Simulation summary

[DFT-r2SCAN] tetragonal Y₂Hg₂In (space group P4/mbm): theoretical density = 9.054 g/cc, mean distance to the closest neighbouring atom = 2.992 Å, lattice parameter along the a axis = 7.920 Å, c-axis length = 4.057 Å, mean distance d_avg of the 9 nearest atoms from the Hg site = 3.082 Å
[DFT-r2SCAN] C14 Laves phase NbCo₂: theoretical density = 8.91 g/cc
[r2SCAN+rVV10] melt-quenched amorphous As₃₈Se₃₆Te₂₆ (remark: a learned potential made the glass): density (d) = 4.830 g/cc, Young modulus = 16.202 GPa, mean coordination = 2.417, mean bond length = 2.524 Å, energy of formation from the elements = 0.029 eV atom⁻¹
[r2SCAN+U] rhombohedral FeMoO₃ (space group R3c): theoretical density = 5.96 g/cc, energy above the convex hull of competing phases = 27 meV atom⁻¹